We ran PBEsol+SOC on MnCr6Ga6 (Immm) (remark: another spin order may be lower) and found that its total spin moment per formula unit is 4.25 μB.
We ran r2SCAN meta-GGA on trigonal PbMg2Cl6 (#162) and found that its total magnetic moment per formula unit is 0.00 μB.
We ran r2SCAN+U on triclinic Ba2NiTe4O10Cl2 (#2) and found that its magnetic moment is 0.00 μB/formula unit.
We ran rVV10 on rhombohedral MnMo3S8 (#166) (remark: another spin order may be lower) and found that its total magnetic moment is 1.94 μB/formula unit.
We ran r2SCAN meta-GGA on Fe3Co (P4/nmm) and found that its total magnetic moment is 9.97 μB/formula unit.
When hexagonal Bi2Ta3S6 (#193) is calculated with r2SCAN meta-GGA, the net moment m per formula unit is 0.00 μ_B.
When triclinic Li11AuMo6O24 (#1) is calculated with HSE06 hybrid DFT, the magnetic moment is 0.00 μB/formula unit.
We ran r2SCAN+rVV10 on monoclinic Fe2CoPd3 (#10) (remark: another spin order may be lower) and found that its net magnetic moment is 9.52 μB per formula unit.